DFT results

compound  symmetry  case  method  remark  N_unpaired (q = +2)  N_unpaired (q = +1)  N_unpaired (q = 0)  N_unpaired (q = -1)
Ba₃Sc₄O₉  R3̄m, rhombohedral  Fe_Sc, Wyckoff 6c, x = 0, y = 0, z = 0.28  r2SCAN with HSE06 band edges  further charges may be stable  3  4  5  4